First-principles data

We ran r2SCAN with spin–orbit coupling on Ni4PdPt intermetallic (C2/m) and found that its spin contribution to the magnetization is 0.64 T.